{"formula": "V4WS8", "sg": "P63/mmc", "xc": "r²SCAN", "⟨q_Bader⟩(V) [e]": 1.40, "⟨q_Bader⟩(W) [e]": 1.60, "⟨q_Bader⟩(S) [e]": -0.90}
{"formula": "GaAl6P4As3", "sg": "Imm2", "case": "neutral As-on-Al antisite (next to 1 As and 3 P), 28-atom cell", "xc": "HSE06", "calculated largest spacing between adjacent energy levels near the Fermi level [eV]": 0.513, "calculated energy gap between occupied and unoccupied states [eV]": 0.513}
{"formula": "tetragonal BaCdAsH", "sg": "P4/nmm", "xc": "r2SCAN+rVV10", "bulk modulus [GPa]": 41}
{"formula": "Sc2Al", "sg": "I4/mmm", "xc": "r²SCAN", "ε″ (interband, 3 eV)": 13, "ε″ (interband, 5 eV)": 4.6}